RbAg2FeV2O8 in No. 147 | r2SCAN+U shifted to the HSE06 gap | long-wavelength index of refraction: 2.16 | electronic dielectric constant: 4.65 | real refractive index (589 nm): 2.26 | static electronic birefringence: 0.044 | birefringence at 589 nm: 0.043 | Abbe number V_d: 14
CaFe2O4-type MgAl2O4 (100) surface, top layer O, then Al, from the bulk band edges | DFT-r2SCAN | E_vac − E_VBM: 5.79 eV
Ti3Co2RuSi3 (titanium cobalt ruthenium silicide) in No. 8 | DFT-r2SCAN | cell volume per atom: 14.9 Å3/atom
NbV2In intermetallic in No. 123 | DFT-r2SCAN | elastic modulus c11: 196 GPa | elastic modulus c12: 85.8 GPa | elastic modulus c13: 71.1 GPa | elastic modulus c33: 175 GPa | elastic modulus c44: 86.9 GPa | elastic modulus c66: 77.8 GPa
Al6C3N2 in R-3m | DFT-HSE06 | computed min. direct gap: 1.27 eV | computed energy gap including spin-orbit interaction: 0.39 eV | computed direct band gap with SOC: 1.27 eV
ScNi5 in P6/mmm | DFT-r2SCAN | ρλ along the worst axis: 11.4 ×10⁻¹⁶ Ω m² | transport spin polarization: 8 %
InVO4-III, at 10 GPa | BLYP | computed bandgap: 2.76 eV
In3Te2 (indium telluride) in No. 166, at 3 GPa | DFT-HSE06 | computed bandgap: 0.00 eV